{"compound": "CGeTaV", "space_group": "#187", "method": "r2SCAN meta-GGA", "resistivity × MFP, worst axis [×10⁻¹⁶ Ω m²]": 19.9}